Simulation summary

When FeAl₂ (Fddd) is calculated with r2SCAN+rVV10, the unit cell volume (24 atoms) is 299.4 Å³ and the volume per atom is 12.48 Å³.

We ran SevenNet-l3i5 (machine-learned potential) on Zr₂HfCN₂ (I4/mmm) and found that its unit cell volume is 149.3 Å³ and its number of atoms in the cell is 12.